DFT results

1. chalcopyrite CuGaSe2: GGA-PBEsol unit-cell volume 343.5 Å³, number of formula units Z 4
2. Zn2HfSnO6 [R3]: MACE-MPA-0 (machine-learned potential) unit-cell volume (hexagonal axes, Z = 3) 357.4 Å³
3. LiScCl4 [P2/m]: rVV10 unit-cell volume (6 atoms) 135.8 Å³, volume per atom 22.64 Å³
4. Hf4SiC2 [Cmcm]: r²SCAN unit-cell volume (Z = 4) 431.8 Å³, volume per atom 15.42 Å³
5. Ho2Cr2C3 [C2/m]: r²SCAN unit-cell volume (14 atoms) 185.4 Å³
6. Cu2ZnZrSe4 [Ama2]: PET-OMat-S (machine-learned potential) unit-cell volume (Z = 4) 697.7 Å³
7. Zn3HgS3Te [Amm2]: r²SCAN unit-cell volume 371.5 Å³, number of formula units Z 2, volume per atom 23.22 Å³
8. SrLaGaO4 [I4mm]: r²SCAN unit-cell volume 186.9 Å³, number of atoms in the cell 14, volume per atom 13.35 Å³
9. V2CuGa [P21/m]: PET-MAD-S 1.6 (machine-learned potential) unit-cell volume 105.9 Å³, number of formula units Z 2
10. Ti3Pt3Al2 [P63/mcm]: GGA-PBE unit-cell volume (16 atoms) 257.1 Å³
11. Sc2SeTe2 [R-3m]: rev-vdW-DF2 unit-cell volume (hexagonal axes, Z = 3) 404.4 Å³
12. HfSnS4 [Cmmm]: GGA-PBE unit-cell volume 280.6 Å³, number of formula units Z 2